We ran r²SCAN+rVV10 on monoclinic Sb1 Se1 Te2 Y4 (P2/m, no. 10) and found that its interband imaginary permittivity ε″ at 0.5 eV is 32, its interband imaginary permittivity ε″ at 0.75 eV is 20, its interband imaginary permittivity ε″ at 1 eV is 16, its interband imaginary permittivity ε″ at 1.25 eV is 8.8, its interband imaginary permittivity ε″ at 1.5 eV is 5.6 and its interband imaginary permittivity ε″ at 2 eV is 4.2. We ran HSE06 hybrid DFT on a random alloy of AlSb0.491P0.509 (F-43m) and found that its computed band gap including spin-orbit coupling is 1.55 eV, its computed Eg bowing factor is 1.58 eV and its bowing parameter b (with SOC) is 1.63 eV. When orthorhombic Ba2 Ga4 Pd3 Pt1 (C222, no. 21) is calculated with DFT-LDA, the N(E) within ~0.4 eV of EF is 0.523 states/eV per atom. We ran r²SCAN with HSE06's shift on amorphous Ge34Si23Se43 (at.%) (remark: a learned potential made the glass; this method failed a lab check: Tauc gap, between like materials) and found that its computed Tauc bandgap Eg is 1.082 eV. When cubic F6 Na1 P1 (Fm-3m, no. 225) is calculated with r2SCAN meta-GGA, the average net Bader charge per Na atom is 0.93 e, the average net Bader charge per P atom is 4.02 e and the average net Bader charge per F atom is -0.82 e. When cubic Mn1 O1 Sr3 (Pm-3m, no. 221) is calculated with DFT (PBEsol) (remark: doubtful), the spin polarization ratio near the Fermi energy is -45.39 %. We ran r²SCAN+rVV10 on AuCrTe4 (P2/m) and found that its elastic tensor component C44 is 28.1 GPa, its elastic tensor component C55 is 28.6 GPa, its elastic tensor component C66 is 29.6 GPa, its elastic tensor component C15 is 4.5 GPa, its elastic tensor component C25 is -17.5 GPa and its elastic tensor component C35 is 2.1 GPa. When triclinic C7H13InO2 (P-1, no. 2) is calculated with r²SCAN+rVV10, the density-of-states mass of conduction electrons is 5.6 m_e, the conduction-band effective DOS at 300 K is 3.3e+20 cm⁻³, the ΔE to next CB is 0.18 eV, the mh* is 2.9 m_e, the mh* (DOS) is 3.1 m_e and the effective density of states in the valence band at 300 K is 1.4e+20 cm⁻³. We ran r²SCAN+rVV10 on tetragonal Cl6 Ga1 K1 Zr1 (P4_2nm, no. 102) and found that its magnitude of the Ga quadrupole coupling constant is 5.79 MHz, its highest pure quadrupole resonance frequency of gallium is 3.24 MHz, its Vzz(Zr) is -1.88 ×10²¹ V/m², its electric field gradient asymmetry η at the zirconium nucleus is 0.75, its magnitude of the Zr quadrupole coupling constant is 8.00 MHz and its highest pure quadrupole resonance frequency of zirconium is 2.20 MHz. When Zr6VBi2 (P-62m) is calculated with r2SCAN meta-GGA, the nearest-neighbour Zr–V distance is 2.69 Å and the nearest-neighbour Zr–Bi distance is 3.07 Å. We ran r2SCAN meta-GGA on TiMo2Si6 (C222) and found that its closest Si–Si contact distance is 2.49 Å, its nearest-neighbour Ti–Si distance is 2.54 Å and its nearest-neighbour Mo–Si distance is 2.55 Å. When L12 HfAl3 is calculated with r2SCAN meta-GGA, the shear modulus is 71.3 GPa, the E-modulus is 177 GPa, the Poisson's ratio σ is 0.24, the ρ is 6.43 g/cm3, the bulk modulus −V(∂P/∂V) is 114 GPa and the universal anisotropy is 0.08. In experiments on HfAl3 (I4/mmm), the density is 6.31 g/cm³ (X-ray).